Simulation summary

r²SCAN-L run on Ni2HfGa in Fm-3m finished: enthalpy of formation = -0.5 eV per atom
r2SCAN run on ordered Rb1.5Na0.5TeO3 in P-3m1 finished: distance to the convex hull = 18 meV per atom, cohesive energy per atom = 3.67 eV per atom, ρ = 4.19 g cm⁻³, E_form (SOC) = -1.589 eV per atom
the study of a defect in HSE06 (with r²SCAN+rVV10's lattice and size correction) run on ordered InTe0.5Se0.5 in P-6m2, In on the Se site finished: EC − ED (HSE06) = 0.56 eV, EA − E_VBM of the defect (HSE06) = 0.37 eV, HSE06 ionization energy of the deepest defect level, measured from the nearer band edge = 0.32 eV
r²SCAN+rVV10 run on C7H12O10SZn in Cc finished: stiffness matrix element C46 = 1.2 GPa
r²SCAN, with independent particles run on Ti4CN3 in I4/mmm, gap: HSE06, wavelength: 248, period: 100, width: 30, height: 150 finished: film refractive index at 248 nm = 2.71, imaginary refractive index k of the film at 248 nm = 1.83
MS2 run on Ga2GeTe in I-42d, P = 4 GPa finished: theoretical band-gap energy = 0.9 eV
HSE06 run on NaY(PO4)F in C2/m finished: theoretical smallest valence-to-conduction band separation at the same k-point = 7.59 eV, theoretical band gap with SOC = 7.52 eV
HSE06 run on YMgCuP2 in P3m1 finished: theoretical smallest valence-to-conduction band separation at the same k-point = 1.95 eV, theoretical band gap with SOC = 0.75 eV